Simulation summary

tetragonal PbCs (space group I41/acd); r2SCAN meta-GGA; 298 K rms displacement ⟨u_c²⟩^(1/2) of cesium atoms: 0.204 Å; r.m.s. amplitude of thermal vibration of Cs transverse to the c-axis at T = 298 K: 0.200 Å; 298 K rms displacement ⟨u_c²⟩^(1/2) of lead atoms: 0.175 Å; r.m.s. amplitude of thermal vibration of Pb transverse to the c-axis at T = 298 K: 0.176 Å
α-Al (100)/cubic CeO2 (111); r2SCAN+rVV10; shortest nearest-neighbor distance across the interface: 1.81 Å; interface dipole: -0.213 eV
triclinic Hg9Lu2Ge4F24 (001) surface (space group P-1); r2SCAN+D4; vacuum work function: 4.7 eV
MoAl2 (space group Cmcm), neutral Al-on-Mo antisite, 36-atom cell; r2SCAN meta-GGA; density of states N(E) averaged over approximately EF ± 0.4 eV: 0.213 states/eV per atom